Computed values

## MgZn3Te4 [P3m1]
DFT-PBEsol results
hole mass (harmonic mean over directions): 0.247 m_e

## triclinic C8H9IN2O3 [P-1]
DFT (LDA) results
hole mass (harmonic mean over directions): 3.958 m_e

## cubic MgBa2SeO6 [Fm-3m]
DFT-PBEsol results
remark: doubtful
hole mass (harmonic mean over directions): 1.309 m_e

## tetragonal CSe2 [P42/mnm], at p = 0.5 GPa
HSE06+D3 results
remark: doubtful
hole mass (harmonic mean over directions): 0.698 m_e